Computed values

Crystal  Space group  Case  Method  Remark  Result
La<sub>6</sub>NP<sub>2</sub>S<sub>3</sub>  C2/m  -  r²SCAN+rVV10  -  product of resistivity and electron mean free path along the least favourable axis 29.1 ×10⁻¹⁶ Ω m²
Be<sub>2</sub>GeLa<sub>2</sub>Si  P6<sub>3</sub>mc  -  DFT (r2SCAN)  -  net spin moment 0.21 Bohr magnetons per atom
InScYZn  F-43m  -  PET-OMat-S (machine-learned potential)  -  Voigt–Reuss–Hill shear modulus 27.81 GPa; E<sub>VRH</sub> 72.86 GPa; C<sub>11</sub> 76.55 GPa; C<sub>12</sub> 57.58 GPa; C<sub>44</sub> 54.98 GPa; Poisson's ratio (Voigt–Reuss–Hill average) 0.310
GeO  Pca21  -  r²SCAN+rVV10  -  E<sub>exfol</sub> 20.8 meV/Å^2; per-atom exfoliation energy 62 meV per atom; single-layer ionisation potential 6.15 eV; depth of the monolayer conduction band minimum below the vacuum level 2.49 eV
BaGa<sub>2</sub>Mg<sub>2</sub>N<sub>4</sub>  Cm  at 300 K  DFT (r2SCAN)  -  phononic part of the thermal conductivity for heat flow along the crystallographic a axis 7.6 W m⁻¹ K⁻¹; phonon thermal conductivity along b 11 W m⁻¹ K⁻¹; lattice thermal conductivity along the c axis 6.7 W m⁻¹ K⁻¹
SnC2N4  Pn-3m  -  WC  doubtful  direction-averaged hole mass m<sub>h</sub> (harmonic mean) 1.652 m_e
CsKTe  P4/nmm  -  DFT-PBEsol  -  E<sub>form</sub> -1.02 eV atom⁻¹
NaScO2  R-3m  -  hybrid DFT (HSE06)  -  computed electronic band gap 3.31 eV
Ba<sub>2</sub>BrN<sub>2</sub>  C2/c  -  N12  doubtful: it includes the strain energy of another functional's geometry  E<sub>form</sub> -1.03 eV atom⁻¹
Ti2NiP  P21/m  -  DFT (r2SCAN)  -  EFG tensor eigenvalue V<sub>zz</sub> for Ni -2.77 ×10²¹ V/m²; electric field gradient asymmetry η at the nickel nucleus 0.11; magnitude of C<sub>Q</sub>(Ni) 10.8 MHz; highest NQR transition frequency for Ni 5.43 MHz; EFG tensor eigenvalue V<sub>zz</sub> for P 0.70 ×10²¹ V/m²; electric field gradient asymmetry η at the phosphorus nucleus 0.35
CoGe<sub>2</sub>Ni<sub>2</sub>  Pmma  -  DFT (r2SCAN)  -  volumetric mass density 8.57 g/cm3; E<sub>coh</sub> per atom 4.55 eV atom⁻¹; density of states at the Fermi level 0.41 per eV per atom
R-3m B(10-11) on C2/m Lu2Si2O7(010)  -  -  r²SCAN+rVV10  -  separation work 2.56 J/m²; shortest film–substrate distance 1.44 Å; interface dipole potential 2.65 eV